* RbHg2F8 (C2/m): r2SCAN+rVV10 mean Bader basin volume (Rb) 26.2 Å³, mean Bader basin volume (Hg) 16.4 Å³, mean Bader basin volume (F) 16.4 Å³
* Zr₃Zn₃Ga (Imm2, orthorhombic): r2SCAN meta-GGA mean Bader basin volume (Zr) 17.1 Å³, mean Bader basin volume (Zn) 18.7 Å³, mean Bader basin volume (Ga) 19.5 Å³
* CaNi2Sb2 (C2/m): r2SCAN meta-GGA mean Bader basin volume (Ca) 14.6 Å³, mean Bader basin volume (Ni) 15.7 Å³, mean Bader basin volume (Sb) 27.4 Å³
* tetragonal zinc phosphide: r2SCAN meta-GGA mean Bader basin volume (Zn) 14.3 Å³, mean Bader basin volume (P) 24.3 Å³